First-principles data

Compound  Symmetry  System  Functional  Result
orthorhombic Sr6Co(CN2)2N3  P21212  at 300 kelvin  r2SCAN meta-GGA  frequency below which phonons contribute 50% of κL 50 cm⁻¹; frequency below which phonons contribute 90% of κL 161 cm⁻¹
tetragonal ThOS  P4/nmm  at 600 kelvin  r2SCAN meta-GGA  frequency below which phonons contribute 50% of κL 63 cm⁻¹; frequency below which phonons contribute 90% of κL 336 cm⁻¹
monoclinic BaSe3  Pc  at 300 kelvin  r²SCAN+rVV10  frequency below which phonons contribute 50% of κL 23 cm⁻¹; frequency below which phonons contribute 90% of κL 81 cm⁻¹
monoclinic Y2Te4O11  C2/c  at 600 kelvin  r2SCAN meta-GGA  frequency below which phonons contribute 50% of κL 44 cm⁻¹; frequency below which phonons contribute 90% of κL 181 cm⁻¹
Mg2V3O8  C2/m  at 600 K  r²SCAN+U  frequency below which phonons contribute 50% of κL 89 cm⁻¹; frequency below which phonons contribute 90% of κL 259 cm⁻¹
tetragonal BaInAlTe4  P4/nbm  at 600 kelvin  r²SCAN+rVV10  frequency below which phonons contribute 50% of κL 27 cm⁻¹; frequency below which phonons contribute 90% of κL 69 cm⁻¹
AgMg2F5  Cmcm  at 300 K  r2SCAN meta-GGA  frequency below which phonons contribute 50% of κL 48 cm⁻¹; frequency below which phonons contribute 90% of κL 300 cm⁻¹
Cd2ZnSe2S  Cmc21  at 300 K  r²SCAN+rVV10  frequency below which phonons contribute 50% of κL 27 cm⁻¹; frequency below which phonons contribute 90% of κL 68 cm⁻¹
Ba3MnTi2O9  P63mc  at 300 K  r²SCAN+U  frequency below which phonons contribute 50% of κL 61 cm⁻¹; frequency below which phonons contribute 90% of κL 204 cm⁻¹
rhombohedral V2Fe3Ge2  R3m  at 300 kelvin  r2SCAN meta-GGA  frequency below which phonons contribute 50% of κL 102 cm⁻¹; frequency below which phonons contribute 90% of κL 245 cm⁻¹
monoclinic Ti2O(PO4)2  C2/m  at 300 kelvin  r2SCAN meta-GGA  frequency below which phonons contribute 50% of κL 85 cm⁻¹; frequency below which phonons contribute 90% of κL 258 cm⁻¹
Sr2CaP2  Cmc21  at 600 K  r²SCAN+rVV10  frequency below which phonons contribute 50% of κL 38 cm⁻¹; frequency below which phonons contribute 90% of κL 143 cm⁻¹
Cu2MgSiSe2S2  Fmm2  at 300 K  r2SCAN meta-GGA  frequency below which phonons contribute 50% of κL 36 cm⁻¹; frequency below which phonons contribute 90% of κL 107 cm⁻¹
ruarsite (RuAsS)  -  at 300 kelvin  r2SCAN meta-GGA  frequency below which phonons contribute 50% of κL 94 cm⁻¹; frequency below which phonons contribute 90% of κL 166 cm⁻¹
monoclinic BaCu2(AsO4)2  P21/c  at 300 kelvin  r2SCAN meta-GGA  frequency below which phonons contribute 50% of κL 46 cm⁻¹; frequency below which phonons contribute 90% of κL 203 cm⁻¹
MgCoP4O12  C2/c  at 600 K  r²SCAN+U  frequency below which phonons contribute 90% of κL 494 cm⁻¹